Computed values

LaMoO4 (C2/c, no. 15) by r2SCAN+U -> magnetic moment 0.00 μB per formula unit
La5Ni6Si6 (I4/mmm, no. 139) by r2SCAN+rVV10 -> total magnetic moment 0.00 μB per formula unit